Ti11BaO20 in P-1 by r²SCAN+U -> K/G 1.95, compressional wave velocity 7.64 km/s, transverse sound velocity 4.21 km/s, Debye velocity 4.70 km/s, Debye temperature θ_D 623 K, minimum lattice thermal conductivity κ_min 1.8 W/mK
Pt5CoAs in P4/mmm by r2SCAN (remark: metallic, and in good metals electrons carry most of the heat) -> K/G 2.86, compressional wave velocity 4.33 km/s, transverse sound velocity 2.12 km/s, Debye velocity 2.38 km/s, Debye temperature θ_D 283 K, minimum lattice thermal conductivity κ_min 0.76 W/mK
Ca3Pt2Ge3 in Cmcm by r2SCAN (remark: metallic, and in good metals electrons carry most of the heat) -> K/G 1.98, compressional wave velocity 4.21 km/s, transverse sound velocity 2.31 km/s, Debye velocity 2.58 km/s, Debye temperature θ_D 278 K, minimum lattice thermal conductivity κ_min 0.64 W/mK
TaTi2HfN4 in P2/m by r2SCAN (remark: metallic, and in good metals electrons carry most of the heat) -> K/G 1.68, compressional wave velocity 7.18 km/s, transverse sound velocity 4.13 km/s, Debye velocity 4.59 km/s, Debye temperature θ_D 627 K, minimum lattice thermal conductivity κ_min 1.8 W/mK